First-principles data

Measurements on unstrained Bi2Te3 (R-3m) find a smallest direct gap of 0.18 eV. Within MS2, rhombohedral Bi2Te3 (space group R-3m) ((0001) biaxial strain, ε = -1.5%) is found to have a theoretical minimum direct energy gap of 0.339 eV.